Computed values

Task: estimate the r2SCAN+rVV10 with HSE06 band edges result for the Bi vacancy (V(Bi)) in rhombohedral Bi₂TeS₂ (space group R3m) (3a site (0, 0, 0.21), most favorable growth conditions for the defect) (remark: further charges may be stable).
Answer: formation energy with Fermi level in mid gap 1.48 eV

Q: What does r2SCAN with HSE06 band edges give for the Ge vacancy (V(Ge)) in hexagonal La₃CuGeS₇ (space group P6₃) (at the allowed chemical potentials that minimize its formation energy)?
A: The formation energy with Fermi level in mid gap is 2.11 eV.

Q: What does r2SCAN+rVV10 with HSE06 band edges give for Cl substituting for S (Cl(S)) in galena (PbS) (space group Fm-3m) (at the allowed chemical potentials that minimize its formation energy) (remark: further charges may be stable)?
A: The formation energy with Fermi level in mid gap is 0.04 eV.

Task: estimate the r2SCAN+rVV10 with HSE06 band edges result for N on Se's site in Cu2CdGeTeSe3 (space group Cm) (site 2a at 0.89 0 0.75, in the growth that favours it most).
Answer: formation energy with Fermi level in mid gap 2.47 eV

Task: estimate the r2SCAN with HSE06 band edges result for a Ge antisite on the Ca site (Ge(Ca)) in orthorhombic CaGe₂O₅ (at the allowed chemical potentials that minimize its formation energy).
Answer: formation energy with Fermi level in mid gap 0.45 eV

Task: estimate the r2SCAN+rVV10 with HSE06 band edges result for the S vacancy (V(S)) in monoclinic BiIn₃S₄ (space group Cc) (4a site (0.37, 0.22, 0.07), most favorable growth conditions for the defect) (remark: further charges may be stable).
Answer: formation energy with Fermi level in mid gap -0.08 eV

Task: estimate the r2SCAN with HSE06 band edges result for N substituting for O (N(O)) in 3R-AgScO₂ (chemical potentials set by the host's decomposition products).
Answer: formation energy with Fermi level in mid gap 4.78 eV

Task: estimate the r2SCAN with HSE06 band edges result for N substituting for O (N(O)) in monoclinic Y(SeO₃)F (space group P2₁/m) (Wyck. 2e, frac. coords 0.08 0.25 0.48, defect's lowest-energy growth limit).
Answer: formation energy with Fermi level in mid gap 3.81 eV

Q: What does r2SCAN with HSE06 band edges give for Al substituting for Zr (Al(Zr)) in orthorhombic Sr₂ZrO₄ (space group Pbam) (at the allowed chemical potentials that minimize its formation energy)?
A: The formation energy with Fermi level in mid gap is 0.61 eV.

Q: What does r2SCAN with HSE06 band edges give for Zn on Pt's site in La2ZnPtO6 (space group P21/c) (in the growth that favours it most) (remark: further charges may be stable)?
A: The formation energy with Fermi level in mid gap is -0.02 eV.

Task: estimate the r2SCAN with HSE06 band edges result for Li substituting for Zn (Li(Zn)) in orthorhombic MgZn₃O₄ (space group Pmn2₁) (4b site (0.25, 0.33, 0.5), under growth conditions most favorable to the defect) (remark: further charges may be stable).
Answer: formation energy with Fermi level in mid gap 0.84 eV

Q: What does r2SCAN with HSE06 band edges give for a H interstitial (Hᵢ) in stannite Cu₂HgGeS₄ (at the allowed chemical potentials that minimize its formation energy)?
A: The formation energy with Fermi level in mid gap is 1.35 eV.